Calculated properties

| Crystal | Symmetry | Theory | Result |
|---|---|---|---|
| RbKPdBr4 | Pmmm, no. 47 | vdW-DF2 | conventional cell volume 261.0 Å³; number of formula units Z 1 |
| TaVMn2Co4 | P4/mmm | MACE-MPA-0 (machine-learned potential) | conventional cell volume 99.83 Å³; number of atoms in the cell 8; volume per atom 12.48 Å³ |
| lithium indium selenide | I4/mcm, no. 140 | DFT-LDA | conventional cell volume 350.8 Å³; number of atoms in the cell 16 |
| ZnCuTe2 | P4/mmm, no. 123 | GGA-PBEsol | conventional cell volume (4 atoms) 84.45 Å³; volume per atom 21.11 Å³ |
| Sr2IrCdIn | Cm, no. 8 | r²SCAN | conventional cell volume (Z = 4) 575.5 Å³ |
| chromium trioxide | Ama2, no. 40 | r²SCAN+rVV10 | conventional cell volume (Z = 4) 219.7 Å³; volume per atom 13.73 Å³ |
| Na2TeCl4Br2 | I4/mmm | OFR2 | conventional cell volume (Z = 2) 502.4 Å³ |
| InAlAsBi | P-4m2, no. 115 | GGA-PBEsol | conventional cell volume 238.5 Å³; number of formula units Z 2 |
| Ag2TeCl6 | R-3, no. 148 | r²SCAN+D3(BJ) | conventional cell volume (hexagonal axes, Z = 3) 680.8 Å³ |
| CsMo2O2(PO4)(P2O7) | P21, no. 4 | r²SCAN+U | conventional cell volume 1196 Å³; number of formula units Z 4 |
| LaRe4Ge2 | Cmmm, no. 65 | r²SCAN | conventional cell volume (Z = 2) 254.9 Å³; volume per atom 18.21 Å³ |
| AlIn5Ga2Te3Se5 | Pm | MACE-MPA-0+D3(BJ) (machine-learned potential) | conventional cell volume 479.9 Å³; number of atoms in the cell 16 |
| Mg5OSe4 | Immm, no. 71 | r²SCAN | conventional cell volume 362.5 Å³; number of atoms in the cell 20 |
| Mg4SiTe6 | Cc, no. 9 | r²SCAN+rVV10 | conventional cell volume (Z = 4) 1394 Å³; volume per atom 31.69 Å³ |
| CaNi2Cu2Al | Cmmm, no. 65 | r²SCAN | conventional cell volume 175.9 Å³; number of formula units Z 2 |
| Nb7Mo | I4/mmm, no. 139 | r²SCAN | conventional cell volume (Z = 2) 282.6 Å³ |
| CoPt2 | P-62m, no. 189 | r²SCAN | conventional cell volume (9 atoms) 127.2 Å³ |
| SrAu5Hg | I-4m2, no. 119 | r²SCAN | conventional cell volume 292.2 Å³; number of atoms in the cell 14 |
| Ti5Ru6In | Immm, no. 71 | r²SCAN | conventional cell volume 353.5 Å³; number of atoms in the cell 24; volume per atom 14.73 Å³ |
| YNi4InAl2 | R-3m, no. 166 | MACE-MPA-0 (machine-learned potential) | conventional cell volume (hexagonal axes, 24 atoms) 382.3 Å³ |
| Be7C2N2 | P-4m2, no. 115 | HSE | conventional cell volume (Z = 1) 74.03 Å³ |
| TaMo3S8 | Imm2, no. 44 | rVV10 | conventional cell volume 452.7 Å³; number of formula units Z 2; volume per atom 18.86 Å³ |
| MgAs2 | I4122, no. 98 | SevenNet-0 (machine-learned potential) | conventional cell volume 298.2 Å³; number of formula units Z 4 |
| CaAg | Cmcm, no. 63 | GGA-PBEsol | conventional cell volume (8 atoms) 206.9 Å³; volume per atom 25.87 Å³ |
| NbZr3C2N2 | Cmmm, no. 65 | optB88-vdW | conventional cell volume (16 atoms) 193.9 Å³ |
| CaSn2S3 | P-3m1 | PET-MAD-S 1.6 (machine-learned potential) | conventional cell volume 146.8 Å³; number of formula units Z 1 |
| La3IrPd | C2/m, no. 12 | r²SCAN | conventional cell volume 621.2 Å³; number of formula units Z 4 |
| In2LuAlSe6 | R3, no. 146 | r²SCAN+SOC | conventional cell volume (hexagonal axes, 30 atoms) 741.2 Å³; volume per atom 24.71 Å³ |
| Cs2Cu2Cl2IBr | Amm2 | MACE-MPA-0 (machine-learned potential) | conventional cell volume 537.9 Å³; number of atoms in the cell 16 |
| In2Tl2Al3As7 | R3m, no. 160 | GGA-PBEsol | conventional cell volume (hexagonal axes) 1110 Å³; number of formula units Z 3 |
| ordered LiBa0.5Ca0.5P | P-3m1, no. 164 | GGA-PBEsol | conventional cell volume 127.9 Å³; number of atoms in the cell 6; volume per atom 21.32 Å³ |
| Sc6YBiO12 | R-3, no. 148 | HSEsol | conventional cell volume (hexagonal axes) 759.0 Å³; number of atoms in the cell 60 |